Q: What does r²SCAN give for Cr3Ir5 (I4/mmm)?
A: The N(E_F) including spin-orbit coupling is 0.71 per eV per atom and the spin-orbit-corrected cohesive energy E_coh is 5.55 eV per atom.

Q: What does r²SCAN give for LaYGaSn (Amm2)?
A: The N(E_F) including spin-orbit coupling is 0.42 per eV per atom.

Task: estimate the r²SCAN result for Hf3RhO (Cmcm).
Answer: N(E_F) including spin-orbit coupling 0.41 per eV per atom and spin-orbit-corrected cohesive energy E_coh 6.75 eV per atom

Task: estimate the r²SCAN result for Mn5PdPt4 (Pmmm).
Answer: N(E_F) including spin-orbit coupling 0.09 per eV per atom